{"formula": "LiPuBr4 (lithium plutonium bromide)", "sg": "P2/m", "xc": "r2SCAN+rVV10", "shortest Li–Br bond length [Å]": 2.79, "shortest Pu–Br bond length [Å]": 2.81}
{"formula": "CrIrI6 (chromium iridium iodide)", "sg": "C2", "xc": "r2SCAN + spin-orbit coupling", "spin magnetisation [T]": 0.13}